When wesselsite (strontium copper tetrasilicate) (at 300 kelvin) is calculated with DFT-r2SCAN, the cubic anharmonic force as a percentage of the harmonic force at classical thermal displacements is 13. We ran r2SCAN+U on Ca2Mo3O8 [P63mc] (at 600 K) and found that its cubic anharmonic force as a percentage of the harmonic force at classical thermal displacements is 23, its percentage contribution of four-phonon processes to the scattering of heat-carrying phonons is 11 and its coherence contribution to lattice thermal conductivity in percent is 19. When defect chalcopyrite HgAl2Te4 (at 600 kelvin) is calculated with r2SCAN+rVV10, the cubic anharmonic force as a percentage of the harmonic force at classical thermal displacements is 28, the percentage contribution of four-phonon processes to the scattering of heat-carrying phonons is 23 and the coherence contribution to lattice thermal conductivity in percent is 9. We ran r2SCAN+rVV10 on CdIn4Sb4Se [R3m] (at 600 K) and found that its cubic anharmonic force as a percentage of the harmonic force at classical thermal displacements is 28, its percentage contribution of four-phonon processes to the scattering of heat-carrying phonons is 35 and its coherence contribution to lattice thermal conductivity in percent is 5. When Sr2CuO2Br2 [I4/mmm] (at 600 kelvin) is calculated with r2SCAN+rVV10, the cubic anharmonic force as a percentage of the harmonic force at classical thermal displacements is 25, the percentage contribution of four-phonon processes to the scattering of heat-carrying phonons is 13 and the coherence contribution to lattice thermal conductivity in percent is 9. We ran DFT-r2SCAN on orthorhombic barium orthosilicate [Pnma] (at 300 kelvin) and found that its cubic anharmonic force as a percentage of the harmonic force at classical thermal displacements is 16, its percentage contribution of four-phonon processes to the scattering of heat-carrying phonons is 20 and its coherence contribution to lattice thermal conductivity in percent is 28. We ran DFT-r2SCAN on cubic Laves phase NbCo2 (at 600 kelvin) and found that its cubic anharmonic force as a percentage of the harmonic force at classical thermal displacements is 16, its percentage contribution of four-phonon processes to the scattering of heat-carrying phonons is 9 and its coherence contribution to lattice thermal conductivity in percent is 3. We ran DFT-r2SCAN on LaBiO3 [Pnma] (at 300 kelvin) and found that its cubic anharmonic force as a percentage of the harmonic force at classical thermal displacements is 18, its percentage contribution of four-phonon processes to the scattering of heat-carrying phonons is 8 and its coherence contribution to lattice thermal conductivity in percent is 12. We ran DFT-r2SCAN on NaGaGe2O6 [C2/c] (at 600 K) and found that its cubic anharmonic force as a percentage of the harmonic force at classical thermal displacements is 21, its percentage contribution of four-phonon processes to the scattering of heat-carrying phonons is 24 and its coherence contribution to lattice thermal conductivity in percent is 36. When TaPt2 [Cmcm] (at 300 kelvin) is calculated with DFT-r2SCAN, the cubic anharmonic force as a percentage of the harmonic force at classical thermal displacements is 17, the percentage contribution of four-phonon processes to the scattering of heat-carrying phonons is 10 and the coherence contribution to lattice thermal conductivity in percent is 6. When ordered PtSe0.25S0.75 [P-4m2] (at 300 kelvin) is calculated with DFT-r2SCAN, the cubic anharmonic force as a percentage of the harmonic force at classical thermal displacements is 14, the percentage contribution of four-phonon processes to the scattering of heat-carrying phonons is 7 and the coherence contribution to lattice thermal conductivity in percent is 0.00. When 2H-WTe2 [P63/mmc] (at 300 K) is calculated with r2SCAN+rVV10, the cubic anharmonic force as a percentage of the harmonic force at classical thermal displacements is 13, the percentage contribution of four-phonon processes to the scattering of heat-carrying phonons is 4 and the coherence contribution to lattice thermal conductivity in percent is 0.00.